{"formula": "trigonal Pt3 Se4 Te2", "sg": "No. 164", "xc": "rev-vdW-DF2", "unit cell volume [Å³]": 198.9, "number of atoms in the cell": 9, "volume per atom [Å³]": 22.10}
{"formula": "Ba2MnTeO6", "sg": "P4/mmm", "xc": "r²SCAN", "unit cell volume [Å³]": 138.8, "number of atoms in the cell": 10}
{"formula": "hexagonal B1 C1 In1", "sg": "No. 187", "xc": "GGA-PBE", "unit cell volume (3 atoms) [Å³]": 37.45, "volume per atom [Å³]": 12.48}
{"formula": "monoclinic As2 K3 S8 Sm1", "sg": "No. 15", "xc": "vdW-DF-cx", "unit cell volume (56 atoms) [Å³]": 1518}